## Pu2Cl3F2 (space group C2/m, #12)
r2SCAN+U results
principal EFG component V_zz at the F site: -3.14 ×10²¹ V/m²
F quadrupolar asymmetry parameter η_Q: 0.34

## Sc3FeAl3Ge2 (space group P-62m)
r²SCAN results
principal EFG component V_zz at the Sc site: 1.14 ×10²¹ V/m²
Sc quadrupolar asymmetry parameter η_Q: 0.95
absolute value of the nuclear quadrupole coupling constant of scandium: 6.09 MHz
highest-frequency Sc NQR line: 1.18 MHz
principal EFG component V_zz at the Fe site: -1.05 ×10²¹ V/m²
Fe quadrupolar asymmetry parameter η_Q: 0.00